First-principles data

AlNbTi [No. 194], [11$\bar{2}$0]–[1$\bar{1}$00] shear strain: +1.2%; r²SCAN; min. optical phonon freq. at Γ (imag. as negative) 119.1 cm^-1
BGa$_3$Al$_4$N$_8$ [No. 156]; GGA-PBEsol; min. optical phonon freq. at Γ (imag. as negative) 68.96 cm^-1; ε$_∞$ (isotropic average) 5.118; n$_{avg}$ (long-wavelength limit, mean over directions) 2.262; extraordinary minus ordinary refractive index 0.005
LuLiSTe [No. 156]; GGA-PBEsol; min. optical phonon freq. at Γ (imag. as negative) 85.50 cm^-1; ε$_∞$ (isotropic average) 6.613; n$_{avg}$ (long-wavelength limit, mean over directions) 2.572; extraordinary minus ordinary refractive index -0.527
NiIrSi$_4$ [No. 166]; PET-OMAD-S (machine-learned potential); min. optical phonon freq. at Γ (imag. as negative) 92.80 cm^-1
Hf$_2$La$_2$O$_7$ [No. 12]; MACE-MPA-0+D3(BJ) (machine-learned potential); min. optical phonon freq. at Γ (imag. as negative) 67.20 cm^-1
InNaS$_2$ [No. 164]; GGA-PBEsol; min. optical phonon freq. at Γ (imag. as negative) 104.5 cm^-1; ε$_∞$ (isotropic average) 6.068; n$_{avg}$ (long-wavelength limit, mean over directions) 2.463; extraordinary minus ordinary refractive index -0.354
MnP-type PtSi; MACE-MPA-0 (machine-learned potential); min. optical phonon freq. at Γ (imag. as negative) 17.22 cm^-1
Al$_2$In$_2$AsSb$_3$ [No. 115]; GGA-PBEsol; min. optical phonon freq. at Γ (imag. as negative) 42.76 cm^-1
NbYO$_4$ [No. 141]; MACE-MPA-0 (machine-learned potential); min. optical phonon freq. at Γ (imag. as negative) 88.11 cm^-1
2H-SiC [No. 186], [11$\bar{2}$0]–[1$\bar{1}$00] shear strain: +2.25%; r²SCAN; min. optical phonon freq. at Γ (imag. as negative) 269.1 cm^-1; ε$_∞$ (isotropic average) 6.592; n$_{avg}$ (long-wavelength limit, mean over directions) 2.567 [measured: unstrained SiC (2H, P63mc): electronic permittivity 6.84 (along c), refractive index 2.6686 (at 500 nm)]
Ti$_3$CuRh$_2$ [No. 65]; HSE; min. optical phonon freq. at Γ (imag. as negative) -61.47 cm^-1
Rh$_2$Pu [No. 227]; r²SCAN (remark: doubtful); min. optical phonon freq. at Γ (imag. as negative) 64.36 cm^-1
SrIrZn [P-6m2]; HSE; min. optical phonon freq. at Γ (imag. as negative) 99.96 cm^-1
BeO [P42/mnm], +1% uniaxial strain along [110]; Tersoff (force field); min. optical phonon freq. at Γ (imag. as negative) 210.4 cm^-1
In3Ga3P4Sb2 [P3m1], +3% shear strain between [11-20] and [1-100]; GGA-PBEsol; min. optical phonon freq. at Γ (imag. as negative) 25.06 cm^-1
SnU [No. 166], +2.4% [0001] uniaxial strain; r²SCAN (remark: doubtful); min. optical phonon freq. at Γ (imag. as negative) 50.48 cm^-1